With r²SCAN, we obtain for Ga1 Hf2 Sb3 (#115) an unscreened plasma frequency of 4.1 eV, an rms Fermi velocity of 0.66 ×10⁶ m/s, a DOS at E_F summed over both spin channels of 0.33 per eV per atom, a λ of 0.43, a transport electron-phonon coupling constant of 0.43 and a phonon energy at which the cumulative transport electron-phonon coupling reaches half its total of 13 meV.

Calculations on Y on In's site in YIn3S6 (P21/m) (site 2e at 0.98 0.25 0.7, in the growth that favours it most) with r2SCAN with HSE06 band edges yield an energy of defect formation with the Fermi level at the gap centre of 0.04 eV.

Calculations on a Ga vacancy (VGa) in neodymium gallium borate (#155) with r2SCAN with HSE06 band edges yield a full width at half maximum of the emission band at 300 K for electron capture at charge -2 of 0.90 eV.

With r2SCAN+SOC, we obtain for Au1 Cu1 Sn1 (#139) (under uniaxial strain of +3% in the [110] direction) a computed band-gap energy of 0.00 eV.

Calculations on At2 Cl2 Cs2 Sn1 (#139) (at 1 GPa) with r²SCAN yield a harmonic average of the effective mass of holes over crystal directions of 0.274 m_e.

Calculations on TaZrWSi6 (Fmm2) with PBEsol yield an E_form of -0.46 eV/atom.

Calculations on As on Ge's site in BaGe4O9 (P321) (site 6g at 0.15 0.66 0.59) with HSE06 (remark: The perfect crystal gains by a distortion that a defect or a carrier set off in another calculation, so it is probably unstable at 0 K, and these numbers are for the undistorted form) yield a (−/+) transition level above the valence band of 3.84 eV and a (−/+) transition level below the conduction band of 1.42 eV.

With HSE06, we obtain for the O 1s photoelectron line of calcium pyrotantalate (#227) an electron binding energy with the valence band edge E_v taken as zero of 527.64 eV.

With r²SCAN, we obtain for Cu3MoO3F3 (R3) a maximum polar-mode LO frequency ω_LO of 751 1/cm.

With r2SCAN+rVV10, we obtain for As3 La6 Sb1 Te2 (#12) a N(E_F) of 0.37 per eV per atom.

Calculations on B2 FeCo (#221) with r2SCAN+rVV10 yield a maximum on-site magnetic moment of 3.08 μ_B, a saturation magnetic polarisation J_s of 2.48 T, a magnitude of the spin polarization at the Fermi level of 19 % and an energy change from FM to the most stable non-FM ordering of 340 meV per magnetic atom. When FeCo (Pm-3m) is measured, the ordered moment is 3.05 μB (ordered CsCl type, for Fe, approximate) and the saturation magnetisation is 2.433 T (wairauite).

With r2SCAN+rVV10 with HSE06 band edges, we obtain for substitutional N on the S site (NS) in Pt3 Rb2 S4 (#69) a 0–0 transition energy for electron capture starting from charge state 0 of 1.28 eV, a Franck-Condon shift d_FC for capture of an electron by a center of charge 0 of 0.38 eV, an average phonon energy for electron capture in charge state 0 of 61 meV, a classical activation energy for non-radiative electron capture by a centre of charge 0 of 0.54 eV, an emission peak energy for radiative electron capture in charge state 0 of 0.90 eV and a full width at half maximum of the emission band at 300 K for electron capture at charge 0 of 0.39 eV.